compound; space group; theory; result
LiGeN; P6₃mc, No. 186; MACE-MPA-0 (machine-learned potential); unit cell volume (6 atoms) 75.46 Å³
4H-GeC; -; PBEsol; cell volume V (8 atoms) 94.93 Å³